DFT results

| formula | symmetry | theory | result |
|---|---|---|---|
| C16H16Ag2F6N2O6S4 | P-1 | r²SCAN+rVV10 shifted to the HSE06 gap | n_∞ 1.73; clamped-ion dielectric permittivity ε(∞) 2.99; refractive index n (λ = 589 nm) 1.76; optical birefringence (λ → ∞) 0.218; birefringence at a wavelength of 589 nm 0.248; Abbe's number 29 |
| RaLuAgS3 | C2/m | r2SCAN | modulus of the lutetium nuclear quadrupole coupling e²Qq/h 593 MHz; highest ν_NQR(Lu) 121 MHz |